First-principles data

| Compound | Space group | Theory | Result |
|---|---|---|---|
| Cd5Mg2Se2Te5 | R3m | PBEsol | volume of the unit cell (hexagonal axes) 1347 Å³; number of formula units Z 3; volume per atom 32.08 Å³ |
| TiPd2In | P4/mmm | r²SCAN+D3(BJ)-ATM | unit cell volume (Z = 1) 66.13 Å³; volume per atom 16.53 Å³ |